Calculated properties

1. NiGa2 (P-3m1): DFT-LDA density of states N(E) averaged over approximately EF ± 0.2 eV 0.428 states/eV per atom
2. magnesium boron nitride (P6_3/m): DFT (r2SCAN) mass per unit volume 2.33 g/cm³, decomposition energy (negative if stable) 20 meV per atom, E_coh per atom 4.70 eV/atom [measured: Mg3BN3 (hexagonal, Mg3BN3(I), low-pressure phase, P63/mmc): density = 2.4 g/cm³ (calculated from lattice parameters)]
3. CdHgS2 (R3m): revTPSS computed minimum vertical band gap 0.310 eV
4. Sr2PdS3 (Immm): TPSS density of states N(E) averaged over approximately EF ± 0.2 eV 0.326 states/eV per atom
5. NaLiIn2 (P4/mmm): r2SCAN+rVV10 average volume per atom 22.9 A^3/atom
6. K4ZnP2 (R-3m), +1.5% biaxial strain in the (0001) plane: DFT (PBEsol) (remark: doubtful) static εr 8.8
7. TaSiC2 (P-6m2): DFT (PBEsol) c-axis resistivity scaling figure of merit (ρ0λ) 8.367 10⁻¹⁶ Ω m²
8. delafossite CuGaO2 (R-3m), +1% biaxial strain in the (0001) plane: PET-OMAD-S (machine-learned potential) lattice thermal conductivity at 300 K, averaged over x, y and z 13.98 W/m-K, lattice thermal conductivity perpendicular to the c axis at 300 K 10.55 W/m-K, c-axis lattice thermal conductivity at 300 K 20.85 W/m-K, mean phonon thermal conductivity κph at 300 K, excluding phonon-isotope scattering 14.17 W/m-K